Calculated properties

With r2SCAN, we obtain for MgIn2B2O6 (P-1) a modulus of rigidity (G) of 39.9 GPa, an elastic modulus of 105 GPa, a Poisson's coefficient ν of 0.31, a ρ of 4.70 g/cm3, a hydrostatic bulk modulus of 77.7 GPa and a universal anisotropy index A^U of 2.0.
Calculations on Ac3NiAl2O9 (P-3m1) with r²SCAN+U yield a μ0M of 0.066 T and a spin polarization at the Fermi level of 100 %.
Calculations on Al20V2Gd (Fd-3m) with r2SCAN yield a modulus of rigidity (G) of 65.6 GPa, an elastic modulus of 162 GPa, a Poisson's coefficient ν of 0.23, a ρ of 3.55 g/cm3, a hydrostatic bulk modulus of 101 GPa and a universal anisotropy index A^U of 0.05.
Calculations on Bi4Sc2Sr3 (C2/m) with r²SCAN+rVV10 yield a single-crystal elastic constant C46 of 6.0 GPa.
Calculations on the neutral molybdenum vacancy (V_Mo) in ordered ZrW0.5Mo0.5C2 (P2/m) (32-atom supercell) with r2SCAN yield a mean density of states in a window of roughly ±0.4 eV centred on EF of 0.301 states/eV per atom.
Calculations on VZnBaF7 (P2_1/c) with HSE06 yield a largest unsigned sphere-projected magnetic moment among vanadium sites of 1.50 μ_B.
Calculations on a defect pair of zinc on the gallium site and the gallium vacancy (Zn_Ga–V_Ga) in InGaZnO4 (IGZO) (P2/m) (ordered alloy) with r2SCAN (remark: the host may rearrange around Zn_Ga–v_Ga(0); the host may rearrange around v_Ga(0); v_Ga can rearrange into a lower defect) yield a pairing energy ((Zn_Ga–V_Ga)^{0} formed from Zn_Ga^{0} + V_Ga^{0}, energy released on pairing) of 0.79 eV.
Calculations on Al2YLaO6 (Imm2) with PBEsol yield a CBM effective mass of 0.78 m₀.